First-principles data

| compound | symmetry | system | functional | remark | result |
|---|---|---|---|---|---|
| ordered GeSe0.5S0.5 | P2_1/m, No. 11 | nitrogen on the sulfur site (NS) | HSE06 hybrid DFT | further charges may be stable | transition level above valence band (+1/0) 0.17 eV; transition level below conduction band (+1/0) 1.37 eV; transition level above valence band (0/-1) 0.25 eV; transition level below conduction band (0/-1) 1.29 eV |
| Zr2WO4(PO4)2 (zirconium tungsten phosphate) | Pbcn, No. 60 | nitrogen on the oxygen site (NO), 8d site (0.07, 0.35, 0.87) | r2SCAN with HSE06 band edges | - | transition level above valence band (+2/+1) 0.99 eV; transition level below conduction band (+2/+1) 4.28 eV; transition level above valence band (+1/0) 1.15 eV; transition level below conduction band (+1/0) 4.12 eV; transition level above valence band (0/-1) 2.04 eV; transition level below conduction band (0/-1) 3.24 eV |